{"formula": "InNbV₂", "sg": "Fm3̄m", "xc": "r²SCAN", "unit cell volume [Å³]": 271.0, "number of atoms in the cell": 16}
{"formula": "Co₆Ge₆Zr", "sg": "P6/mmm", "xc": "PET-OMAD-S (machine-learned potential)", "unit cell volume [Å³]": 165.6, "number of formula units Z": 1}
{"formula": "AlAsCo₂La₂", "sg": "P4mm", "xc": "PET-OMat-S (machine-learned potential)", "unit cell volume (6 atoms) [Å³]": 127.7}
{"formula": "MnNi", "sg": "P6̄m2", "xc": "LAK", "remark": "not the ground state; doubtful", "unit cell volume (Z = 1) [Å³]": 21.66, "volume per atom [Å³]": 10.83}
{"formula": "InPS₂Se₂", "sg": "C2", "xc": "LDA", "unit cell volume (Z = 2) [Å³]": 293.4}
{"formula": "BGaSb₂", "sg": "C2/m", "xc": "r²SCAN", "unit cell volume [Å³]": 157.3, "number of atoms in the cell": 8}
{"formula": "FeNa₂O₄Tl", "sg": "P2/m", "xc": "MACE-MPA-0 (machine-learned potential)", "unit cell volume (8 atoms) [Å³]": 101.0}
{"formula": "SnSiO4", "sg": "I-4", "xc": "optB88-vdW", "unit cell volume [Å³]": 207.1, "number of formula units Z": 2, "volume per atom [Å³]": 17.25}
{"formula": "CuLaS₃Sn", "sg": "Ama2", "xc": "PBEsol", "unit cell volume (24 atoms) [Å³]": 546.7, "volume per atom [Å³]": 22.78}
{"formula": "NiOZr₃", "sg": "Cmcm", "xc": "PBEsol", "unit cell volume [Å³]": 312.6, "number of atoms in the cell": 20}
{"formula": "Al₃CoRu₂", "sg": "Cmmm", "xc": "PBEsol", "unit cell volume [Å³]": 151.5, "number of atoms in the cell": 12}
{"formula": "rock-salt SbSc", "xc": "r²SCAN", "unit cell volume [Å³]": 203.2, "number of formula units Z": 4}
{"formula": "Bi₄In₄K₃", "sg": "C2/m", "xc": "r2SCAN+rVV10", "unit cell volume [Å³]": 760.8, "number of atoms in the cell": 22, "volume per atom [Å³]": 34.58}
{"formula": "Nd3SnN", "sg": "Pm-3m", "xc": "r²SCAN", "unit cell volume (5 atoms) [Å³]": 123.8}
{"formula": "Cs2RbVBr6", "sg": "Fm-3m", "xc": "r2SCAN+U+rVV10", "unit cell volume [Å³]": 1481, "number of atoms in the cell": 40}
{"formula": "Zr2AlC MAX phase", "sg": "P63/mmc", "xc": "r²SCAN", "unit cell volume (Z = 2) [Å³]": 139.2}
{"formula": "Pt4Si3Ge5", "sg": "P-43m", "xc": "rMS-RPBEl", "unit cell volume [Å³]": 208.2, "number of atoms in the cell": 12}
{"formula": "NbS₄W", "sg": "Cm", "xc": "PBE+D3(BJ)", "unit cell volume (12 atoms) [Å³]": 213.3}
{"formula": "CeYBiO2", "sg": "I4mm", "xc": "r²SCAN", "unit cell volume [Å³]": 209.3, "number of formula units Z": 2}
{"formula": "Y2AgNiO5", "sg": "P21/c", "xc": "r2SCAN+U", "unit cell volume [Å³]": 506.2, "number of formula units Z": 4, "volume per atom [Å³]": 14.06}
{"formula": "AlW₇", "sg": "P4/mmm", "xc": "PBEsol", "unit cell volume [Å³]": 124.4, "number of atoms in the cell": 8, "volume per atom [Å³]": 15.55}
{"formula": "NaO₃RbV", "sg": "Cmcm", "xc": "PBE+U", "unit cell volume [Å³]": 369.4, "number of atoms in the cell": 24}
{"formula": "C₂₀H₈N₂S₄", "sg": "P2₁/c", "xc": "r2SCAN+D3(BJ)", "unit cell volume (Z = 2) [Å³]": 783.5, "volume per atom [Å³]": 11.52}
{"formula": "Cr₂N₅Nb₂Ru", "sg": "Imm2", "xc": "PBEsol", "unit cell volume [Å³]": 190.3, "number of atoms in the cell": 20, "volume per atom [Å³]": 9.515}
{"formula": "Se₆SnTi₂", "sg": "P3̄1m", "xc": "r2SCAN+D3(BJ)", "unit cell volume [Å³]": 211.3, "number of atoms in the cell": 9}
{"formula": "NaSbS2", "sg": "P21/c", "xc": "PBE", "unit cell volume [Å³]": 414.4, "number of atoms in the cell": 16}
{"formula": "Sc₄SiTe₃", "sg": "I4/mmm", "xc": "MACE-MPA-0 (machine-learned potential)", "unit cell volume (Z = 2) [Å³]": 391.7}
{"formula": "Ag₂S₃SeSnSr", "sg": "P2₁", "xc": "PBEsol", "unit cell volume (Z = 2) [Å³]": 380.4}
{"formula": "B₂CaMn₂O₆", "sg": "I4/mcm", "xc": "PBE+U", "unit cell volume [Å³]": 555.3, "number of atoms in the cell": 44, "volume per atom [Å³]": 12.62}
{"formula": "AlNi", "sg": "Cmcm", "xc": "LDA", "unit cell volume [Å³]": 93.61, "number of atoms in the cell": 8, "volume per atom [Å³]": 11.70}
{"formula": "Fe₂GaInO₆", "sg": "P3̄m1", "xc": "MACE-MPA-0 (machine-learned potential)", "unit cell volume [Å³]": 117.2, "number of formula units Z": 1, "volume per atom [Å³]": 11.72}
{"formula": "Al₂GaSe₃", "sg": "C2/m", "xc": "PET-OMAD-S+D3(BJ) (machine-learned potential)", "unit cell volume [Å³]": 553.5, "number of atoms in the cell": 24}